Q: What does r²SCAN+rVV10 give for orthorhombic Zr<sub>2</sub>Se(100) on a cubic CaO(100) substrate (remark: this method failed a lab check: work of separation)?
A: The work per unit area to separate the interface into two free surfaces is 0.584 J/m².

Q: What does r²SCAN+rVV10 give for Fm-3m Rb2O(100) on P-3m1 SnSe2(0001)?
A: The work per unit area to separate the interface into two free surfaces is 0.620 J/m², the minimum interfacial distance is 3.42 Å and the interfacial dipole is -3.95 eV.

Task: estimate the r²SCAN+rVV10 result for cubic Au(110) on a cubic Mg<sub>3</sub>P<sub>2</sub>(110) substrate (remark: this method failed a lab check: work of separation).
Answer: work per unit area to separate the interface into two free surfaces 2.01 J/m²

Q: What does r²SCAN+rVV10 give for orthorhombic Au<sub>2</sub>O<sub>3</sub>(100) on a cubic CaF<sub>2</sub>(111) substrate?
A: The work per unit area to separate the interface into two free surfaces is 0.46 J/m², the minimum interfacial distance is 2.05 Å and the interfacial dipole is 0.79 eV.

Task: estimate the r²SCAN+rVV10 result for orthorhombic BaCu<sub>2</sub>Se<sub>2</sub>(001) on an orthorhombic YF<sub>3</sub>(010) substrate.
Answer: work per unit area to separate the interface into two free surfaces 0.454 J/m², minimum interfacial distance 2.64 Å and interfacial dipole -0.581 eV

Q: What does r²SCAN+rVV10 give for a film of NiAl(110) on anti-CdI2-structured Ta<sub>2</sub>C(01−12)?
A: The reversible work per unit area to separate the interface into two free surfaces is 3.28 J/m², the work of adhesion (limited to the metal's work of cohesion) is 3.28 J/m², the contact angle is 50.1 ° and the interfacial distance is 1.87 Å.

Task: estimate the r²SCAN+rVV10 result for tetragonal W<sub>5</sub>Si<sub>3</sub>(110) on a TiO<sub>2</sub>(100) [P4<sub>2</sub>/mnm] substrate (remark: this method failed a lab check: work of separation).
Answer: work per unit area to separate the interface into two free surfaces 1.64 J/m²

Task: estimate the r²SCAN+rVV10 result for cubic Rh(111) on a cubic YRh<sub>2</sub>(111) substrate.
Answer: work per unit area to separate the interface into two free surfaces 4.28 J/m², minimum interfacial distance 2.45 Å and work function of the film minus that of the substrate 1.61 eV

Q: What does r²SCAN+rVV10 give for a film of Na(110) on tungsten carbide-structured MoC(10−10)?
A: The reversible work per unit area to separate the interface into two free surfaces is 1.67 J/m², the work of adhesion (limited to the metal's work of cohesion) is 0.526 J/m², the contact angle is 0 ° and the interfacial distance is 2.14 Å.

Q: What does r²SCAN+rVV10 give for Sr(111) on C-ended Ti3AlC(001) (antiperovskite structure)?
A: The reversible work per unit area to separate the interface into two free surfaces is 1.71 J/m², the work of adhesion (limited to the metal's work of cohesion) is 0.859 J/m², the contact angle is 0 ° and the interfacial distance is 2.46 Å.

Task: estimate the r²SCAN+rVV10 result for tetragonal TaO<sub>2</sub>(100) on an orthorhombic BiNbO<sub>4</sub>(010) substrate (remark: this method failed a lab check: work of separation).
Answer: work per unit area to separate the interface into two free surfaces 0.828 J/m²

Task: estimate the r²SCAN+rVV10 result for cubic Ar(100) on a tetragonal K<sub>2</sub>MgH<sub>4</sub>(001) substrate.
Answer: work per unit area to separate the interface into two free surfaces 0.10 J/m², minimum interfacial distance 3.49 Å and interfacial dipole -0.12 eV

Task: estimate the r²SCAN+rVV10 result for orthorhombic CdP<sub>2</sub>(100) on a hexagonal MoS<sub>2</sub>(0001) substrate.
Answer: work per unit area to separate the interface into two free surfaces 0.364 J/m², minimum interfacial distance 2.86 Å and interfacial dipole -0.0735 eV

Task: estimate the r²SCAN+rVV10 result for F-43m BeTe(110) on P63/mmc MoSe2(0001).
Answer: work per unit area to separate the interface into two free surfaces 0.219 J/m², minimum interfacial distance 3.68 Å and interfacial dipole -0.127 eV

Q: What does r²SCAN+rVV10 give for I4/mmm TiH2(101) on P-4m2 AlGaAs2(112) [zincblende (110)] (remark: this method failed a lab check: work of separation)?
A: The work per unit area to separate the interface into two free surfaces is 0.99 J/m².

Q: What does r²SCAN+rVV10 give for cubic La<sub>2</sub>Hf<sub>2</sub>O<sub>7</sub>(110) on an orthorhombic Ta<sub>3</sub>N<sub>5</sub>(001) substrate?
A: The work per unit area to separate the interface into two free surfaces is 1.73 J/m², the minimum interfacial distance is 1.99 Å and the interfacial dipole is -0.154 eV.